Simulation summary

Ti3ReRh2 (P-3m1, No. 164); r²SCAN (remark: the magnetic order is undecided); net magnetic moment 0.32 μB/formula unit
chalcopyrite-type ZnSnP2; HSE; net magnetic moment 0.00 μB/formula unit
Li15Sb2As3 (Cmcm, No. 63); r2SCANh; net magnetic moment 0.00 μB/formula unit
TiSnS3 (R-3, No. 148); r2SCAN+rVV10; net magnetic moment 0.00 μB/formula unit